First-principles data

Task: estimate the r2SCAN+rVV10 with HSE06 band edges result for Aea2 Si2CN4(100) on P3221 SiO2(01-11).
Answer: VBO (film − the substrate) 2.05 eV and CBO (film − the substrate) -0.04 eV

Q: What does r2SCAN+rVV10 with HSE06 band edges give for the Si₃N₄(101̄0) (P6₃/m)/Ge(110) (Fd3̄m) interface?
A: The VBO (film − the substrate) is -2.14 eV and the CBO (film − the substrate) is 2.98 eV.

Q: What does r2SCAN+rVV10 with HSE06 band edges give for the LiBr(100) (Fm3̄m)/CuSbS₂(001) (Pnma) interface?
A: The VBO (film − the substrate) is -1.92 eV and the CBO (film − the substrate) is 2.57 eV.

Q: What does r2SCAN+rVV10 with HSE06 band edges give for the SrTiO₃(100) (Pm3̄m)/AlSb(100) (F4̄3m) interface?
A: The VBO (film − the substrate) is -2.98 eV and the CBO (film − the substrate) is -1.20 eV.

Task: estimate the r2SCAN+rVV10 with HSE06 band edges result for the TiO₂(110) (P4₂/mnm)/In₄Sn₃O₁₂(011̄) (P1̄) interface.
Answer: VBO (film − the substrate) 0.162 eV and CBO (film − the substrate) 0.756 eV

Q: What does r2SCAN+rVV10 with HSE06 band edges give for the CaF₂(110) (Fm3̄m)/Ba₂TiO₄(101̄) (P2₁/c) interface?
A: The VBO (film − the substrate) is -2.91 eV and the CBO (film − the substrate) is 0.816 eV.

Q: What does r2SCAN+rVV10 with HSE06 band edges give for the CaO(100) (Fm3̄m)/La₂SiO₅(100) (P2₁/c) interface?
A: The VBO (film − the substrate) is 0.606 eV and the CBO (film − the substrate) is -0.324 eV.

Task: estimate the r2SCAN+rVV10 with HSE06 band edges result for Fm-3m ZrO2(110) on F-43m AlSb(110).
Answer: VBO (film − the substrate) -4.06 eV and CBO (film − the substrate) -0.614 eV

Q: What does r2SCAN+rVV10 with HSE06 band edges give for the ZrS₂(0001) (P3̄m1)/Ca₂Pt₃O₈(0001) (R3̄m) interface?
A: The VBO (film − the substrate) is -0.15 eV and the CBO (film − the substrate) is -1.44 eV.

Q: What does r2SCAN+rVV10 with HSE06 band edges give for the BiVO₄(010) (Pbcn)/TaON(100) (P2₁/c) interface?
A: The VBO (film − the substrate) is -0.87 eV.

Q: What does r2SCAN+rVV10 give for the GaP(111)A (F4̄3m)/GaAs(111)B (F4̄3m) interface, coincidence cell 4 (remark: not checked against measurements)?
A: The VBO (film − the substrate) is -0.44 eV and the CBO (film − the substrate) is 0.41 eV.

Q: What does r2SCAN+rVV10 with HSE06 band edges give for the VFeSb(110) (F4̄3m)/Sr₂TiO₄(001) (I4/mmm) interface?
A: The VBO (film − the substrate) is 3.33 eV and the CBO (film − the substrate) is 1.24 eV.

Q: What does r2SCAN+rVV10 with HSE06 band edges give for the CsH(110) (Fm3̄m)/La₂Hf₂O₇(110) (Fd3̄m) interface?
A: The VBO (film − the substrate) is 2.27 eV and the CBO (film − the substrate) is -0.42 eV.

Task: estimate the r2SCAN+rVV10 with HSE06 band edges result for the LiF(100) (Fm3̄m)/LiBr(100) (Fm3̄m) interface.
Answer: VBO (film − the substrate) -3.86 eV and CBO (film − the substrate) 1.85 eV

Task: estimate the r2SCAN+rVV10 with HSE06 band edges result for Pna21 MgSiN2(100) on Pna21 ZnGeN2(100).
Answer: VBO (film − the substrate) -0.543 eV and CBO (film − the substrate) 1.78 eV

Task: estimate the r2SCAN+rVV10 with HSE06 band edges result for the Cu₃NbS₄(110) (P4̄3m)/SrTiO₃(110) (Pm3̄m) interface, coincidence cell 2.
Answer: VBO (film − the substrate) 2.03 eV and CBO (film − the substrate) 1.27 eV

Task: estimate the r2SCAN+rVV10 with HSE06 band edges result for I41/a BaAu2O4(112) on Fm-3m SrSe(100).
Answer: VBO (film − the substrate) -0.74 eV and CBO (film − the substrate) -0.67 eV

Task: estimate the r2SCAN+rVV10 with HSE06 band edges result for I-42d CuInSe2(101) on P2/c InTaO4(010).
Answer: VBO (film − the substrate) 3.25 eV and CBO (film − the substrate) -1.36 eV

Task: estimate the r2SCAN+rVV10 with HSE06 band edges result for I222 Ag2BaSnSe4(010) on R-3m RbNdS2(0001) (remark: 4f levels left out).
Answer: VBO (film − the substrate) -0.61 eV and CBO (film − the substrate) -2.82 eV

Q: What does r2SCAN+rVV10 with HSE06 band edges give for the InP(110) (F4̄3m)/GdAlO₃(100) (Pnma) interface (remark: 4f levels left out)?
A: The VBO (film − the substrate) is 2.75 eV and the CBO (film − the substrate) is -2.70 eV.

Task: estimate the r2SCAN+rVV10 with dielectric-dependent hybrid r2SCAN band edges result for the MgSiAs₂(110) (I4̄2d)/AgInS₂(110) (I4̄2d) interface (remark: this method missed its lab check).
Answer: VBO (film − the substrate) 0.52 eV and CBO (film − the substrate) 0.74 eV

Task: estimate the r2SCAN+rVV10 with HSE06 band edges result for the SnO₂(101) (P4₂/mnm)/TiO₂(100) (P4₂/mnm) interface.
Answer: VBO (film − the substrate) -0.33 eV and CBO (film − the substrate) -0.85 eV

Task: estimate the r2SCAN+rVV10 with HSE06 band edges result for the CuAlSe₂(110) (I4̄2d)/AlGaAs₂(100) (P4̄m2) [zincblende (110)] interface.
Answer: VBO (film − the substrate) -0.548 eV and CBO (film − the substrate) 0.0115 eV

Q: What does r2SCAN+rVV10 give for the MgSiAs₂(110) (I4̄2d)/CdSiAs₂(110) (I4̄2d) interface (remark: not checked against measurements)?
A: The VBO (film − the substrate) is -0.36 eV and the CBO (film − the substrate) is -0.02 eV.